First-principles data

CrMnFe$_{2}$ (space group Immm)
functional: r2SCAN
magnetisation μ$_{0M}$: 1.38 T
Fermi-level spin polarization: -12 %

NiH3IO6·6H2O (space group Pc)
functional: r2SCAN+rVV10
magnetisation μ$_{0M}$: 0.10 T

V$_{6}$FeGa (space group Pm$\bar{3}$)
functional: r2SCAN
magnetisation μ$_{0M}$: 0.077 T
Fermi-level spin polarization: -3 %

Ti$_{5}$MnCo$_{6}$ (space group Cmmm)
functional: r2SCAN
magnetisation μ$_{0M}$: 0.64 T
Fermi-level spin polarization: 68 %

SrPtSbO$_{6}$ (space group P312)
functional: r2SCAN
magnetisation μ$_{0M}$: 0.090 T
Fermi-level spin polarization: -100 %

Li$_{4}$Co$_{3}$OF$_{11}$ (space group P1)
functional: r2SCAN+U
magnetisation μ$_{0M}$: 0.24 T

Rb4LiPa3Te8 (space group R-3m)
functional: r2SCAN+rVV10
magnetisation μ$_{0M}$: 0.078 T
Fermi-level spin polarization: 100 %

Rb$_{2}$LiAmBr$_{6}$ (space group Fm$\bar{3}$m)
functional: r2SCAN+rVV10
magnetisation μ$_{0M}$: 0.21 T

V$_{6}$CoAu (space group Pm$\bar{3}$)
functional: r2SCAN
magnetisation μ$_{0M}$: 0.050 T
Fermi-level spin polarization: -2 %

Ag$_{2}$PdF$_{8}$ (space group P2$_{1}$/c)
functional: r2SCAN
magnetisation μ$_{0M}$: 0.17 T

V$_{4}$Cr$_{3}$Ga (space group P4/mmm)
functional: r2SCAN
magnetisation μ$_{0M}$: 0.031 T
Fermi-level spin polarization: -19 %

CeTcAsN (space group P4/nmm)
functional: r2SCAN
magnetisation μ$_{0M}$: 0.13 T
Fermi-level spin polarization: 20 %

Ti$_{4}$FeCo$_{3}$ (space group P4/mmm)
functional: r2SCAN
magnetisation μ$_{0M}$: 0.30 T
Fermi-level spin polarization: 62 %

AcCr(PO$_{4}$)$_{2}$ (space group P$\bar{3}$)
functional: r2SCAN+U
magnetisation μ$_{0M}$: 0.24 T

Ce$_{4}$ReBr$_{5}$ (space group C2/m)
functional: r2SCAN+U
magnetisation μ$_{0M}$: 0.16 T
Fermi-level spin polarization: -2 %

TlSn2VCl8 (space group P-1)
functional: r2SCAN+U+rVV10
magnetisation μ$_{0M}$: 0.073 T

YSc$_{5}$ (space group P$\bar{6}$2m)
functional: r2SCAN
magnetisation μ$_{0M}$: 0.30 T
Fermi-level spin polarization: -23 %

monoclinic KTi2Se4 (space group P2/m)
functional: r2SCAN+rVV10
magnetisation μ$_{0M}$: 0.064 T
Fermi-level spin polarization: 96 %

Ca$_{6}$Ge$_{2}$NS (space group P2$_{1}$/c)
functional: r2SCAN+rVV10
magnetisation μ$_{0M}$: 0.039 T
Fermi-level spin polarization: -53 %

Ca8RhBi2 (space group C2/m)
functional: r2SCAN
magnetisation μ$_{0M}$: 0.050 T
Fermi-level spin polarization: 58 %

Co$_{3}$PtAl$_{4}$ (space group P4/mmm)
functional: r2SCAN
magnetisation μ$_{0M}$: 0.023 T
Fermi-level spin polarization: 4 %

Ba$_{3}$Mg$_{2}$ (space group P$\bar{3}$m1)
functional: r2SCAN
magnetisation μ$_{0M}$: 0.027 T
Fermi-level spin polarization: 11 %

V$_{12}$CrGa$_{3}$ (space group Pmmm)
functional: r2SCAN
magnetisation μ$_{0M}$: 0.22 T
Fermi-level spin polarization: -15 %

LaY$_{2}$Ni (space group Cmcm)
functional: r2SCAN
magnetisation μ$_{0M}$: 0.10 T
Fermi-level spin polarization: 28 %